Computed values

1. Zr4TcZn3 (P4/mmm, no. 123): r2SCAN electrons per atom (filled shells, Zr 4d) 3.4, band centre from the Fermi level (filled shells, Zr 4d) -1.82 eV, electrons per atom (filled shells, Tc 4d) 6.3, band centre from the Fermi level (filled shells, Tc 4d) -2.01 eV, electrons per atom (filled shells, Zn 3d) 9.9, band centre from the Fermi level (filled shells, Zn 3d) -7.22 eV
2. β-SiB3, Si 2p core level, reference: silicon, in space group 227: r2SCAN binding energy from the valence band top 98.30 eV, binding energy shift -0.49 eV, initial state part of the shift -0.68 eV, screening part of the shift 0.19 eV